With r2SCAN, we obtain for Pd₂RhAl₃ in P-3m1 an average linear thermal expansion coefficient at 300 K of 11.63 10⁻⁶/K, a macroscopic Grüneisen parameter at 300 K of 2.329, a heat capacity at constant pressure (300 K) of 142.62 J/(mol K) and an entropy (298.15 K) of 186.72 J/(mol K).